Simulation summary

bixbyite In2O3 (space group Ia-3), F on O's site next to a vacancy of In
functional: r2SCAN meta-GGA
remark: the host may rearrange around F_O–v_In(+2); the host may rearrange around v_In(+1)
binding energy (positive if they attract) (F_O(+1) + v_In(+1) → F_O–v_In(+2)): 0.54 eV

α-Al₂O₃ (space group R3̄c, rhombohedral), Ge_Al-F_O associate
functional: r2SCAN meta-GGA
binding energy (positive if they attract) (F_O(+1) + Ge_Al(+1) → F_O–Ge_Al(+2)): -0.63 eV
binding energy (positive if they attract) (F_O(+1) + Ge_Al(-1) → F_O–Ge_Al(0)): 1.40 eV

ferroelectric orthorhombic HfO₂, Sr_Hf-Sc_Hf associate
functional: r2SCAN meta-GGA
remark: the host may rearrange around Sc_Hf–Sr_Hf(+2); the host may rearrange around Sr_Hf(+2)
binding energy (positive if they attract) (Sc_Hf(0) + Sr_Hf(+2) → Sc_Hf–Sr_Hf(+2)): 0.49 eV

quartz (SiO₂) (space group P3₂21, trigonal), Ga_Si-B_Si associate
functional: PBE0
binding energy (positive if they attract) (B_Si(0) + Ga_Si(-1) → B_Si–Ga_Si(-1)): 0.75 eV
binding energy (positive if they attract) (B_Si(-1) + Ga_Si(-1) → B_Si–Ga_Si(-2)): -0.99 eV

4H-SiC (space group P63mc), Al on Si's site next to Al on Si's site
functional: r2SCAN meta-GGA
binding energy (positive if they attract) (Al_Si(-1) + Al_Si(-1) → Al_Si–Al_Si(-2)): -0.49 eV

β-Ga₂O₃, Mg_Ga-In_Ga associate
functional: r2SCAN meta-GGA
binding energy (positive if they attract) (In_Ga(0) + Mg_Ga(0) → In_Ga–Mg_Ga(0)): -0.01 eV
binding energy (positive if they attract) (In_Ga(0) + Mg_Ga(-1) → In_Ga–Mg_Ga(-1)): 0.00 eV

ordered Hf₀.₅Zr₀.₅O₂ (space group Pc, monoclinic), Oᵢ-Si_Hf associate, ordered alloy
functional: PBE0
binding energy (positive if they attract) (Si_Hf(0) + O_i(0) → Si_Hf–O_i(0)): 0.92 eV
binding energy (positive if they attract) (Si_Hf(0) + O_i(-2) → Si_Hf–O_i(-2)): 0.97 eV

alpha-quartz GeO2 (space group P3121), Si on Ge's site next to a vacancy of Ge
functional: r2SCAN meta-GGA
remark: Si_Ge–v_Ge(-4) may not be converged; Si_Ge–v_Ge can rearrange into a lower defect; v_Ge(-4) may not be converged; v_Ge can rearrange into a lower defect
binding energy (positive if they attract) (Si_Ge(0) + v_Ge(-4) → Si_Ge–v_Ge(-4)): -0.39 eV

B4 ZnO, Si_Zn-Li_Zn associate
functional: HSE06 hybrid DFT
remark: Li_Zn probably holds its hole too weakly here
binding energy (positive if they attract) (Fermi level at mid-gap): 1.10 eV
binding energy (positive if they attract) (Fermi level at the conduction band's bottom): 1.10 eV

wurtzite GaN, Beᵢ-Li_Ga associate
functional: HSE06 hybrid DFT
remark: Li_Ga–Be_i(0) can rearrange into a lower defect; Li_Ga–Be_i(0) is lower with its parts further apart; Li_Ga–Be_i can rearrange into a lower defect
binding energy (positive if they attract) (Li_Ga(-2) + Be_i(+2) → Li_Ga–Be_i(0)): 3.74 eV

diamond-cubic Ge (space group Fd-3m), Sn on Ge's site next to interstitial O
functional: r2SCAN meta-GGA
binding energy (positive if they attract) (Sn_Ge(0) + O_i(0) → Sn_Ge–O_i(0)): -0.07 eV

HfSiO₄ (space group I4₁/amd, tetragonal), Si_Hf-Si_Hf associate
functional: r2SCAN meta-GGA
remark: Si_Hf–Si_Hf(+4) may not be converged; the host may rearrange around Si_Hf(+2)
binding energy (positive if they attract) (Si_Hf(+2) + Si_Hf(+2) → Si_Hf–Si_Hf(+4)): 0.80 eV